Task: estimate the DFT (r2SCAN) result for trigonal BaScV₂O₈ (No. 164).
Answer: Curie temperature T_C 84 K, mean-field critical temperature 129 K, paramagnetic Curie–Weiss temperature 128 K and bandwidth of the spin-wave dispersion 708 meV

Task: estimate the r²SCAN+rVV10 with HSE06 band edges result for a Li atom occupying a Pb lattice site in rock salt PbTe (in the growth that favours it most).
Answer: formation energy for E_F in the middle of the band gap -0.08 eV